Calculated properties

Ba2RhPd in P-3m1, trigonal | r2SCAN, harmonic | lowest optical phonon at Γ (negative if imaginary) by r2SCAN -30 cm⁻¹ | highest phonon at Γ without the LO shift by r2SCAN 161 cm⁻¹ | lowest phonon among the waves that double the cell (negative if imaginary) by r2SCAN -18 cm⁻¹ | most imaginary phonon (negative, or 0 if there is none) by r2SCAN -30 cm⁻¹ | top of the phonon spectrum by r2SCAN 162 cm⁻¹